Computed values

With r2SCAN+rVV10 with HSE06 band edges, we obtain for Cl vacancy in Cs5Nb2S4Cl9 [Immm] (site 8l at 0 0.25 0.13) a zero phonon line (hole capture at charge -1) of 1.40 eV and a classical barrier to nonradiative capture (hole capture at charge -1) of 0.05 eV.

Calculations on Ge on Mg's site in Mg2GeSe4 [Pnma] (site 4a at 0 0 0) with r2SCAN with HSE06 band edges (remark: further charges may be stable) yield a transition level above valence band (+2/+1) of 0.48 eV, a transition level below conduction band (+2/+1) of 1.95 eV, a transition level above valence band (+1/0) of 0.86 eV and a transition level below conduction band (+1/0) of 1.56 eV.

With HSE06, we obtain for Cs3Cd2F7 [I4/mmm, #139] a computed band gap of 5.8 eV.

Calculations on BiSbTe3 [P21/m] with r2SCAN+SOC (remark: The undoped crystal's own electrons and holes change the coefficient by 10 μV/K or more up to 10¹⁸ per cm³ at 300 K, up to 10²⁰ at 600 K and up to 10²⁰ at 900 K, and the second set's often at heavier doping and lower temperature too. Those values, of which some even have their sign reversed, hang on the gap, and on giving electrons and holes the same relaxation time. r2SCAN usually makes a gap too narrow. HSE06 gives these bands a gap of 0.33 eV) yield a undoped Seebeck coefficient with scattering by density of states (300 K) of -232 μV/K, a undoped Seebeck coefficient with scattering by density of states (600 K) of -180 μV/K and a undoped Seebeck coefficient with scattering by density of states (900 K) of -130 μV/K.

Calculations on SrGa2SiO6 [C2/c, #15] with r2SCAN yield a density of 4.29 g/cm³.

Calculations on LaTe2S [Cmcm, #63] with r2SCAN+rVV10 yield a states at Fermi level with spin-orbit coupling of 0.16 per eV per atom.

Calculations on IrSF [P3m1, #156] (under 4 GPa pressure) with HSE06+D3 yield a lowest optical phonon at the zone centre (negative if imaginary) of 274.1 cm⁻¹.

Calculations on C3H5NO3 [P21/c] with r2SCAN+rVV10 yield a field gradient Vzz (N) of -6.77 ×10²¹ V/m², a field gradient's asymmetry (N) of 0.35, a quadrupole coupling size (N) of 3.35 MHz and a highest NQR line (N) of 2.80 MHz.

With r2SCAN, we obtain for the InGaP2(110)–Ta2AlC interface an interface energy of 0.53 J/m².

Calculations on a Cd-on-Te antisite defect in MgCd7Te8 [F-43m, #216] (16e site (0.62, 0.62, 0.62)) with DD-RSH-CAM yield a transition level above valence band (+2/+1) of 1.32 eV, a transition level below conduction band (+2/+1) of 0.87 eV, a transition level above valence band (+1/0) of 1.44 eV, a transition level below conduction band (+1/0) of 0.76 eV, a transition level above valence band (0/-1) of 1.98 eV and a transition level below conduction band (0/-1) of 0.21 eV.

With r2SCAN+rVV10, we obtain for In2ZrSe3 [P2_1/m, #11] an elastic constant (C46) of -5.7 GPa.

Calculations on LaNiAl [Pnma] with r2SCAN yield an interband ε2 (3 eV) of 17 and an interband ε2 (5 eV) of 7.2.

With r2SCAN, we obtain for Pt2CuIn [P4/mmm, #123] a mean on site force constant (Pt) of 142 N/m, a mean on site force constant (Cu) of 78 N/m and a mean on site force constant (In) of 159 N/m.

Calculations on BeSe(110) with a HoMg(110) overlayer with r2SCAN+rVV10 yield a shortest distance across of 2.79 Å and an interface dipole of -0.10 eV.

Calculations on C24H20N4O4 [P-1, #2] with r2SCAN+rVV10 yield an electrons per atom (filled shells, C 2p) of 2.6, a band centre from the valence band top (filled shells, C 2p) of -5.48 eV, an electrons per atom (filled shells, H 1s) of 0.6, a band centre from the valence band top (filled shells, H 1s) of -6.74 eV, an electrons per atom (filled shells, O 2p) of 4.7 and a band centre from the valence band top (filled shells, O 2p) of -3.38 eV.

Calculations on Si(110) with a CuRhO2(10-14) overlayer, fit 2 with r2SCAN+rVV10 yield a shortest distance across of 1.65 Å.